Simulation summary

TaPdAu₂ [P2₁/m] was studied in r2SCAN meta-GGA, where its energy above hull equals 80 meV/atom, its cohesive energy equals 4.89 eV/atom, its states at Fermi level equals 0.46 per eV per atom, its unenhanced Sommerfeld coefficient equals 4.36 mJ/(mol K²), its density equals 16.79 g/cm³ and its formation energy with spin-orbit coupling equals -0.178 eV/atom. Within r2SCAN meta-GGA, MnRh₂ [Pnma] is found to have an energy above hull of 18 meV/atom, a cohesive energy of 4.98 eV/atom, a states at Fermi level of 0.98 per eV per atom, an unenhanced Sommerfeld coefficient of 6.93 mJ/(mol K²) and a density of 10.53 g/cm³.